compound; symmetry; method; result
Pd3Al; I4/mcm, no. 140; DFT (r2SCAN); "mean Pd Bader volume 17.3 Å³; mean Al Bader volume 6.2 Å³"
ScPd4Au3; I4/mmm, no. 139; DFT (r2SCAN); "mean Sc Bader volume 9.8 Å³; mean Pd Bader volume 16.4 Å³; mean Au Bader volume 18.2 Å³"
La2Zn3In3; Pmmm, no. 47; DFT (r2SCAN); "mean La Bader volume 23.5 Å³; mean Zn Bader volume 22.7 Å³; mean In Bader volume 27.1 Å³"
Ca2IrSi; Amm2, no. 38; DFT (r2SCAN); "mean Ca Bader volume 15.3 Å³; mean Ir Bader volume 39.9 Å³; mean Si Bader volume 26.1 Å³"